{"compound": "spinel Ni2GeO4", "method": "PBEsol+U", "remark": "other calculations of this phase find no net moment", "magnetic moment [μB per formula unit]": 4.00}
{"compound": "La2BaO2", "space_group": "I4/mmm, #139", "method": "DFT (PBEsol)", "remark": "the magnetic order is undecided", "net moment [μB/formula unit]": 1.28}
{"compound": "In5Se", "space_group": "C2/m", "method": "DFT (r2SCAN)", "magnetic moment per formula unit [μB]": 0.00}
{"compound": "CoPt2Ni5", "space_group": "I4/mmm", "method": "DFT (PBEsol)", "total magnetic moment per formula unit [μB]": 5.50}
{"compound": "Zn6PtGe", "space_group": "Fm-3m, #225", "method": "DFT (PBEsol)", "net moment [μB/formula unit]": 0.00}
{"compound": "K16GeSi7Se8S16", "space_group": "Cm, #8", "method": "r2SCAN+rVV10", "total magnetic moment [μB per formula unit]": 0.00}
{"compound": "Ag2YLi2Te4", "space_group": "P-3m1, #164", "method": "optB86b-vdW", "net moment per formula unit [μB]": 0.00}
{"compound": "La2Ir", "space_group": "R-3m", "method": "DFT (r2SCAN)", "remark": "the magnetic order is undecided", "total spin moment [μB/formula unit]": 0.38}
{"compound": "CdAg2GeS4", "space_group": "I-4, #82", "method": "DFT (r2SCAN)", "total magnetic moment [μB per formula unit]": 0.00}
{"compound": "PtNi2", "space_group": "P-3m1, #164", "method": "rMS-RPBEl", "remark": "another spin order may be lower", "magnetic moment per formula unit [μB]": 1.78}
{"compound": "Ni3TaTi", "space_group": "C2/m, #12", "method": "DFT (r2SCAN)", "magnetic moment [μB per formula unit]": 0.00}
{"compound": "FeCuSr2O3Se", "space_group": "P4/nmm, #129", "method": "DFT (r2SCAN)", "net moment [μB per formula unit]": 0.00}
{"compound": "NbS3-I", "method": "r2SCAN+rVV10", "total spin moment [μB/formula unit]": 0.00}
{"compound": "Au2NiFe", "space_group": "P4mm, #99", "method": "DFT (r2SCAN)", "remark": "doubtful: it relaxed to a cell whose proportions differ from the given one's by over 8%", "net magnetic moment per formula unit [μB]": 3.85}
{"compound": "Pt2NdH2", "space_group": "P6/mmm, #191", "method": "DFT (r2SCAN)", "remark": "4f moments left out", "total magnetic moment [μB per formula unit]": 0.00}
{"compound": "MnPbSbO6", "space_group": "P312, #149", "method": "r2SCAN+U", "remark": "the magnetic order is undecided", "net moment per formula unit [μB]": 2.51}